At the r2SCAN, with faces that a learned potential relaxed and DFT didn't level, Sr7Ru12O36(O2)2 (P-1) shows a formation energy of a 5 nm particle, from slabs that a learned potential relaxed and DFT didn't of -1.537 eV per atom.
At the rev-vdW-DF2, with faces that a learned potential relaxed and DFT didn't level, lead sulfide (R-3m) shows a formation energy of a 5 nm particle, from slabs that a learned potential relaxed and DFT didn't of -0.468 eV per atom.
At the r2SCAN+rVV10, with faces that a learned potential relaxed and DFT didn't level, zinc tin phosphide (Pna21) shows a formation energy of a 5 nm particle, from slabs that a learned potential relaxed and DFT didn't of -0.083 eV per atom.